Computed values

We ran DFT-PBEsol on Ca$_{2}$Pd$_{2}$CoNiP$_{4}$ (space group C222) and found that its unit cell volume (Z = 2) is 300.3 Å³.

When V$_{5}$Fe (space group Cmmm) is calculated with SevenNet-0 (machine-learned potential), the cell volume (Z = 2) is 155.0 Å³ and the volume per atom is 12.91 Å³.